Calculated properties

rhombohedral La12NaO24Sn2V (No. 146) by r2SCAN (remark: the magnetic order is undecided) => magnetic moment per formula unit 2.0 μB